Calculated properties

Task: estimate the r2SCAN meta-GGA result for Sr3CrN3 (space group P63/m) (remark: metallic, and in good metals electrons carry most of the heat).
Answer: Pugh's ductility index (B/G) 1.59, P-wave velocity VP 4.75 km s⁻¹, shear wave velocity 2.77 km s⁻¹, vm 3.08 km s⁻¹, TD 340 K and minimum lattice thermal conductivity 0.79 W m-1 K-1

Q: What does DFT-LDA give for Sn2Si2CGe3 (space group Amm2) (under uniaxial strain of -4.5% in the [001] direction)?
A: The strain energy per atom is 11.09 meV/atom and the σ_uniaxial (tensile > 0) is -3.659 GPa.

Task: estimate the vdW-DF2 result for SnSrS2 (space group R-3m).
Answer: enthalpy of formation -1.5 eV atom⁻¹

Q: What does r2SCAN meta-GGA give for SnNi2BiO6(01-12) surface (space group R3) (terminated by O over O and 2 Ni)?
A: The work function φ is 5.9 eV.

Task: estimate the SevenNet-l3i5 (machine-learned potential) result for FeIrNi (space group I4mm) (remark: doubtful: it relaxed to a cell whose proportions differ from the given one's by over 8%).
Answer: enthalpy of formation 0.0 eV atom⁻¹

Q: What does r2SCAN+rVV10 give for MgGa2GeSb4 (space group I-42m)?
A: The G is 26 GPa and the tensile modulus is 67 GPa.

Q: What does DFT (PBEsol) give for Cu3InSn3Bi (space group Pmm2) (on the lattice of Au3InSn3Bi) (remark: doubtful: a control may not isolate what it is meant to, or may not be quite as described)?
A: The N(E) within ~0.2 eV of EF is 0.537 states/eV per atom.

Q: What does DFT (PBEsol) give for GaMo2Ta (space group P4/mmm) (remark: without LO-TO splitting)?
A: The ω_max(Γ) is 235 cm-1.

Q: What does r2SCAN+SOC give for electrons in CsLuCdTe3 (space group Cmcm)?
A: The thermopower S with 1e+18 carriers/cm³ at room temperature is -484 μV K⁻¹, the thermopower S with 1e+19 carriers/cm³ at room temperature is -291 μV K⁻¹, the thermopower S with 1e+20 carriers/cm³ at room temperature is -121 μV K⁻¹ and the thermopower S with 1e+21 carriers/cm³ at room temperature is -30 μV K⁻¹.

Task: estimate the r2SCAN meta-GGA result for Ag3Ti2 (space group C2/m).
Answer: N(E) within ~0.2 eV of EF 0.672 states/eV per atom, near-EF spin polarization 15.59 % and largest atomic spin magnetic moment 1.387 μ_B

Task: estimate the r2SCAN meta-GGA result for GaPt2Mg4Ge (space group P-6m2).
Answer: G 59.3 GPa, tensile modulus 148 GPa, Poisson's ratio σ 0.25, density 7.41 g/cm^3, bulk modulus −V(∂P/∂V) 95.8 GPa and universal anisotropic index 0.28

Task: estimate the r2SCAN meta-GGA result for Nb2MgN4 (space group Ima2).
Answer: theoretical smallest valence-to-conduction band separation at the same k-point 1.78 eV

Q: What does r2SCAN meta-GGA give for YLiSiO4 (space group P2_1/c)?
A: The energy separation ΔE to the next valence band is 0.04 eV.

Task: estimate the r2SCAN meta-GGA result for Al2MgLa4 (space group R-3m).
Answer: principal component of the electric field gradient at the magnesium site -0.18 ×10²¹ V/m², Mg-site field-gradient asymmetry parameter 0.00, magnitude of e²qQ/h at the Mg site 0.888 MHz, highest Mg NQR frequency 0.266 MHz, principal component of the electric field gradient at the aluminum site -0.27 ×10²¹ V/m² and Al-site field-gradient asymmetry parameter 0.00

Q: What does HSE06 hybrid DFT give for FeCsF6 (space group R-3m)?
A: The cell volume per atom is 18 A^3/atom.

Task: estimate the r2SCAN+rVV10 result for K3CePu2Se6 (space group C2/m).
Answer: potassium 3p occupation number per atom 6.0, occupied K 3p band center relative to the valence band maximum -14.41 eV, cerium 5d occupation number per atom 1.7, cerium 4f occupation number per atom 1.2, occupied Ce 4f band center relative to the valence band maximum -0.20 eV and plutonium 6d occupation number per atom 2.0

Q: What does r2SCAN meta-GGA give for CoNbGe (space group Pnma)?
A: The Fermi-level density of states is 0.32 per eV per atom.

Task: estimate the HSE06+SOC result for holes in SrTeS2 (space group C2/c).
Answer: thermopower S with 1e+18 carriers/cm³ at 900 K 778 μV K⁻¹, thermopower S with 1e+19 carriers/cm³ at 900 K 593 μV K⁻¹, thermopower S with 1e+20 carriers/cm³ at 900 K 394 μV K⁻¹ and thermopower S with 1e+21 carriers/cm³ at 900 K 194 μV K⁻¹

Task: estimate the r2SCAN meta-GGA result for MgZrAu (space group P-62m).
Answer: Fermi-level density of states 0.87 per eV per atom

Task: estimate the r2SCAN+rVV10 result for C5H12CuN2O4 (space group P-1).
Answer: bandgap pressure coefficient αP 0.9 meV/GPa, theoretical hydrostatic deformation potential of the gap (dE_g/dlnV) -0.02 eV, theoretical dE_g^dir/d ln V -0.07 eV and bulk modulus −V(∂P/∂V) 16.7 GPa

Q: What does r2SCAN+rVV10 give for TiGe2(010) on a RhF3(0001) substrate?
A: The shortest nearest-neighbor distance across the interface is 1.91 Å and the interfacial dipole shift is -1.85 eV.

Q: What does AM05 give for Mn2ZnO4 (space group I4_1/amd)?
A: The theoretical bandgap energy is 0.8 eV.
As measured, Mn2ZnO4 (I41/amd) has a band gap of 1.7 eV (spinel, p-type).

Q: What does DFT (PBEsol) give for PdV5 (space group Cmmm) (under uniaxial strain of -0.75% in the [001] direction)?
A: The N(E) within ~0.2 eV of EF is 0.883 states/eV per atom, the strain energy per atom is 0.390 meV/atom and the σ_uniaxial (tensile > 0) is -1.571 GPa.

Task: estimate the r2SCAN+U result for Mn3HgO7 (space group R-3).
Answer: electron DOS mass mde 3.3 m_e, effective density of states at the conduction band edge at room temperature 1.5e+20 cm⁻³, energy of the next same-spin conduction band above the lowest conduction band 0.11 eV, ΔE from CBM to opposite-spin CBM 0.78 eV, hole effective mass 10 m_e and mdh* 11 m_e

Q: What does r2SCAN meta-GGA give for NaHS (space group C2) (remark: doubtful)?
A: The cell volume per atom is 22 A^3/atom.

Task: estimate the r2SCAN meta-GGA result for IrSc6As2 (space group P-62m).
Answer: G 44.6 GPa, tensile modulus 115 GPa, Poisson's ratio σ 0.29, density 5.57 g/cm^3, bulk modulus −V(∂P/∂V) 92.1 GPa and universal anisotropic index 0.39

Task: estimate the rev-vdW-DF2 result for CdGeI4 (space group C2/m).
Answer: cell volume per atom 36 A^3/atom

Q: What does HSE12s give for NbTiGe (space group I4/mmm) (on the lattice of HfTiGe)?
A: The lowest optical-branch frequency at the BZ center (negative for an imaginary mode) is 79.06 cm-1.

Task: estimate the DFT (PBEsol) result for PbTc4Mo3Zr2 (space group P4/mmm).
Answer: cell volume per atom 17 A^3/atom

Task: estimate the r2SCAN meta-GGA result for Pt3NbTi2 (space group Imma).
Answer: cell volume per atom 16 A^3/atom

Task: estimate the r2SCAN meta-GGA result for AgCr4SnSe8 (space group F-43m).
Answer: density of states at the Fermi level with spin-orbit coupling 0.26 per eV per atom

Q: What does r2SCAN+rVV10 give for KNH2(110) surface (space group P2_1/m) (terminated by H over H and KN, from the bulk band edges)?
A: The surface electron affinity is 0.4 eV.